Calculated properties

Sc8As4S3 (R-3m)
functional: r²SCAN
volume of the conventional unit cell (hexagonal axes, Z = 3): 905.8 Å³